Simulation summary

Compound, Symmetry, System, Functional, Remark, Threshold energy hν for an absorption coefficient of 1 per micron [eV]
monoclinic Y2O3, C2/m, "gap: HSE06, wavelength: 420, thickness: 500", "r²SCAN with independent particles and HSE06's gap, where absorption reaches 1 per μm", "by direct transitions alone, 0.35 eV above the indirect gap", 5.97
delafossite CuFeO2, R-3m, "gap: HSE06, wavelength: 589, thickness: 50", "r²SCAN+U with independent particles and HSE06's gap, where absorption reaches 1 per μm", "by direct transitions alone, 0.19 eV above the indirect gap", 1.96
geikielite (MgTiO3), R-3, "gap: HSE06, wavelength: 589, thickness: 500", "r²SCAN with independent particles and HSE06's gap, where absorption reaches 1 per μm", -, 5.43